Computed values

[Boltzmann equation in r2SCAN, with Sr's mass set to 24] SrAgO2 (C2/m), temperature: 300, grain: 20, mass of: Sr, mass: 24.0: κ_l,avg (300 K, BTE, r2SCAN, mass of one element modified) = 7.28 W/m·K, r2SCAN Boltzmann-transport lattice thermal conductivity κ_l along the best-conducting direction at 300 K after mass substitution on one element = 8.49 W/m·K, minimum over directions of the lattice thermal conductivity κ_l at 300 K from r2SCAN Boltzmann transport with mass substitution on one element = 6.32 W/m·K, lattice thermal conductivity anisotropy κ_max/κ_min at 300 K with one element's mass changed (BTE, r2SCAN) = 1.34, isotopically pure average lattice thermal conductivity at 300 K (r2SCAN, BTE, one element's mass changed) = 7.33 W/m·K, mean fractional linewidth ⟨Γ/ω⟩ at T = 300 K from the phonon BTE (r2SCAN, one element assigned a different mass) = 1.55 %
[Boltzmann equation in r2SCAN, with Al's mass set to 114.8] AlInZnTe4 (I-4), temperature: 300, mass of: Al, mass: 114.8: κ_l,avg (300 K, BTE, r2SCAN, mass of one element modified) = 4.42 W/m·K, r2SCAN Boltzmann-transport lattice thermal conductivity κ_l along the best-conducting direction at 300 K after mass substitution on one element = 5.10 W/m·K, minimum over directions of the lattice thermal conductivity κ_l at 300 K from r2SCAN Boltzmann transport with mass substitution on one element = 4.08 W/m·K, lattice thermal conductivity anisotropy κ_max/κ_min at 300 K with one element's mass changed (BTE, r2SCAN) = 1.25, isotopically pure average lattice thermal conductivity at 300 K (r2SCAN, BTE, one element's mass changed) = 4.49 W/m·K, mean fractional linewidth ⟨Γ/ω⟩ at T = 300 K from the phonon BTE (r2SCAN, one element assigned a different mass) = 0.88 %
[Boltzmann equation in r2SCAN+rVV10, with Hg's mass set to 112.4] Hg2MgTe3 (Imm2), temperature: 300, mass of: Hg, mass: 112.4: κ_l,avg (300 K, BTE, r2SCAN, mass of one element modified) = 0.82 W/m·K, r2SCAN Boltzmann-transport lattice thermal conductivity κ_l along the best-conducting direction at 300 K after mass substitution on one element = 0.90 W/m·K, minimum over directions of the lattice thermal conductivity κ_l at 300 K from r2SCAN Boltzmann transport with mass substitution on one element = 0.70 W/m·K, lattice thermal conductivity anisotropy κ_max/κ_min at 300 K with one element's mass changed (BTE, r2SCAN) = 1.30, isotopically pure average lattice thermal conductivity at 300 K (r2SCAN, BTE, one element's mass changed) = 0.82 W/m·K, mean fractional linewidth ⟨Γ/ω⟩ at T = 300 K from the phonon BTE (r2SCAN, one element assigned a different mass) = 6.50 %